According to r²SCAN+rVV10, Y6AsTe3S2 (C2/m, no. 12) has a ΔEf of -1.9 eV/atom.

At the r²SCAN level, Cs3WH7 (Fmm2) shows a ΔEf of -0.2 eV/atom.

According to r²SCAN, Ag2GaBO4 (I-4) has a ΔEf of -1.5 eV/atom.

At the r²SCAN level, Zn8Cu4Ti (I4/mmm, no. 139) shows a ΔEf of -0.1 eV/atom.